First-principles data

Sn4As3 (space group R-3m) / OFR2 / unit-cell volume (hexagonal axes): 517.4 Å³ / number of atoms in the cell: 21
Ta2Ge (space group I4/mmm) / r²SCAN / unit-cell volume: 101.9 Å³ / number of atoms in the cell: 6